Calculated properties

Pb substituting for Sb (4-fold site) in Ba2Cu4GeSb3 (C222) (1 in 9) was studied in PET-OMat-S (machine-learned potential), where its substitution energy equals 0.7 eV.
Within r2SCAN+rVV10 with independent particles and HSE06's gap, at long wavelengths, chalcopyrite CuBSe2 (gap: HSE06, wavelength: 589, thickness: 500) is found to have a long-wave refractive index by independent particles of 2.848 and a long-wave birefringence by independent particles of 0.023.
BaCu3S3 (R-3, rhombohedral) was studied in DFT (r2SCAN), where its absorption of a small sphere in water (400 to 700 nm) equals 6.5 μm²/μm³ and its absorption of a small sphere in water (700 to 1350 nm) equals 14 μm²/μm³.
Within DFT (r2SCAN), CaBi2F11 (Ibam) is found to have a daylight through a 10 nm film of 98 %, a width of hyperbolic range of 0.36 eV and a mean interband ε2 from 800 to 2500 nm of 1.2.
MnPt9Al2 (P4/mmm, tetragonal) was studied in DFT (r2SCAN), where its shear modulus equals 90.3 GPa, its Young's modulus equals 241 GPa, its Poisson ratio equals 0.33, its density equals 17.4 g/cm³, its hydrostatic bulk modulus equals 240 GPa and its universal anisotropy index equals 0.37.
Within DFT (r2SCAN), TaZrMo2P4 (Amm2, orthorhombic) is found to have a volume of 16 Å³ per atom.
Within hybrid DFT (HSE06), MnZrBr6 (P-31c) is found to have a theoretical band gap of 3.4 eV.
The point defect Ag_Al in aluminum nitride was studied in r2SCAN with HSE06 band edges, where its zero phonon line (electron capture at charge -1) equals 2.83 eV, its relaxation energy (electron capture at charge -1) equals 0.61 eV, its mean phonon energy (electron capture at charge -1) equals 77 meV, its lower bound on the Huang Rhys factor (electron capture at charge -1) equals 8.0 and its emission peak if radiative (electron capture at charge -1) equals 2.22 eV.
F on S's site in Ag2GeS3 (Cmc21) (site 8b at 0.16 0.2 0.39) was studied in hybrid DFT (HSE06), where its transition level above valence band (+1/-1) equals 1.34 eV and its transition level below conduction band (+1/-1) equals 0.29 eV.
C3HAg2N3O3 (C2/c) was studied in r2SCAN+rVV10, where its elastic constant (C11) equals 142 GPa, its elastic constant (C12) equals 60.5 GPa, its elastic constant (C13) equals 59.8 GPa, its elastic constant (C22) equals 158 GPa, its elastic constant (C23) equals 29.3 GPa and its elastic constant (C33) equals 49.8 GPa.
CsMnHP3O10 (C2, monoclinic) was studied in r2SCAN+U shifted to the HSE06 gap, where its refractive index at long wavelengths equals 1.60, its electronic permittivity equals 2.57, its refractive index at 589 nm equals 1.63, its birefringence at long wavelengths equals 0.097, its birefringence at 589 nm equals 0.120 and its Abbe number equals 26.
Within LDA+U, palladium dioxide (P-3m1, trigonal) (remark: doubtful: it relaxed to a cell whose proportions differ from the given one's by over 8%) is found to have a volume of 10 Å³ per atom.
Within r2SCAN+rVV10, Ba2Pt (R-3m, rhombohedral) is found to have an interband ε2 (3 eV) of 3.1 and an interband ε2 (5 eV) of 4.0.
Ca3W2O3N4 (Cmc21) was studied in rev-vdW-DF2, where its volume equals 13 Å³ per atom.
Ba on Ti's site in amorphous TiO2 (mean over sites) was studied in hybrid DFT (HSE06) (remark: this method failed its lab check; a learned potential made the glass), where its transition level above valence band (0/-1) equals 2.59 eV, its transition level below conduction band (0/-1) equals 1.65 eV, its transition level above valence band (-1/-2) equals 1.20 eV, its transition level below conduction band (-1/-2) equals 3.04 eV, its transition level above valence band (0/-2) equals 1.89 eV and its transition level below conduction band (0/-2) equals 2.35 eV.
Within r2SCAN+rVV10, Cu3TaSe4(100) deposited on Sr3P4(110) is found to have a shortest distance across of 2.29 Å and an interface dipole of 1.21 eV.
Within r2SCAN+rVV10, the (221) surface of YWB4 (Cmmm) is found to have a work function of 4.2 eV.
Within DFT (r2SCAN), ScCrRh2 (P4/mmm) is found to have an elastic constant (C11) of 253 GPa, an elastic constant (C12) of 86.5 GPa, an elastic constant (C13) of 155 GPa, an elastic constant (C33) of 180 GPa, an elastic constant (C44) of 88.8 GPa and an elastic constant (C66) of 45.1 GPa.
Ti3FeRu4 (P4/mmm, tetragonal) was studied in DFT (r2SCAN), where its elastic constant (C11) equals 421 GPa, its elastic constant (C12) equals 138 GPa, its elastic constant (C13) equals 130 GPa, its elastic constant (C33) equals 420 GPa, its elastic constant (C44) equals 95.4 GPa and its elastic constant (C66) equals 105 GPa.
CaNi4SbAs2 (P4/mmm, tetragonal) was studied in DFT (r2SCAN), where its interband ε2 (0.5 eV) equals 40, its interband ε2 (0.75 eV) equals 35, its interband ε2 (1 eV) equals 25, its interband ε2 (1.25 eV) equals 16, its interband ε2 (1.5 eV) equals 13 and its interband ε2 (2 eV) equals 12.
Within DFT (r2SCAN), La3Cu2Ag2 (C2/m, monoclinic) is found to have a mean Bader basin volume (La) of 25.5 Å³, a mean Bader basin volume (Cu) of 20.3 Å³ and a mean Bader basin volume (Ag) of 30.5 Å³.
Ru2CrAl (P4/mmm) was studied in DFT (r2SCAN), where its resistivity times mean free path along worst axis equals 13.8 ×10⁻¹⁶ Ω m².
La3MgNi8 (R3m) was studied in DFT (r2SCAN), where its phonon energy below which half of the resistivity at 77 K lies equals 12 meV.
Within DFT (r2SCAN), ScFePt6 (P4/mmm, tetragonal) is found to have a unscreened plasma energy of free electrons of 4.55 eV, a least unscreened plasma energy over polarisations of 4.12 eV, a sunlight absorbed by an opaque piece of 37 %, a daylight through a 10 nm film of 11 %, a width of hyperbolic range of 0.00 eV and a mean interband ε2 from 800 to 2500 nm of 37.
Within DFT (r2SCAN), Ca2Pt4ZnSb3 (P-4m2) is found to have a plasma frequency of 4.45 eV, a rms Fermi velocity of 6.14 ×10⁵ m/s, a resistivity times mean free path of 16.0 ×10⁻¹⁶ Ω m², a lowest plasma frequency of 3.95 eV, a highest plasma frequency of 4.68 eV and a resistivity times mean free path along best axis of 14.2 ×10⁻¹⁶ Ω m².
Zn2Ti3O8 (P63mc) was studied in DFT (r2SCAN), where its electron density of states mass equals 6.7 m_e, its effective density of conduction states at 300 K equals 4.4e+20 per cm³, its distance to the next conduction band equals 0.00 eV, its hole mass equals 4.7 m_e, its hole density of states mass equals 15 m_e and its effective density of valence states at 300 K equals 1.5e+21 per cm³.
Within DFT (r2SCAN), NbV5Ga6 (P2/m) is found to have a mean Bader basin volume (Nb) of 15.9 Å³, a mean Bader basin volume (V) of 12.0 Å³ and a mean Bader basin volume (Ga) of 16.8 Å³.
Within DFT (r2SCAN), Pd5Ga2Sn (I4/mcm, tetragonal) is found to have an interband ε2 (0.5 eV) of 54, an interband ε2 (0.75 eV) of 38, an interband ε2 (1 eV) of 30, an interband ε2 (1.25 eV) of 17, an interband ε2 (1.5 eV) of 14 and an interband ε2 (2 eV) of 23.
Within DFT (r2SCAN), Ti4Rh3Cu4 (Immm, orthorhombic) is found to have a magnetic moment of 0.0 μB per atom.
Li3Pa2PuSe6 (C2/m) was studied in DFT (r2SCAN), where its electrons per atom (filled shells, Se 4p) equals 4.6 and its band centre from the valence band top (filled shells, Se 4p) equals -3.68 eV.
Within r2SCAN with spin–orbit coupling, hole carriers in barium metavanadate (C2/m, monoclinic) (remark: The holes are so heavy that they may hop rather than move in bands, which the calculation assumes) is found to have a highest power factor over relaxation time (300 K) of 14 ×10¹⁰ W/(m K² s), a highest power factor over relaxation time (600 K) of 16 ×10¹⁰ W/(m K² s) and a highest power factor over relaxation time (900 K) of 15 ×10¹⁰ W/(m K² s).
Al3SbO6 (P-31m, trigonal) was studied in r2SCAN+rVV10, where its volume equals 11 Å³ per atom.